Computed values

* intermetallic Ti3Au4 (space group I4/mmm, No. 139): DFT-r2SCAN net magnetic moment μ 0.09 μB per atom
* Nb4InC2Bi (space group P-6m2, No. 187), (11-20) face, 6.5 Å thick film: DFT-r2SCAN density of states within about 0.2 eV of the Fermi energy 0.619 states/eV per atom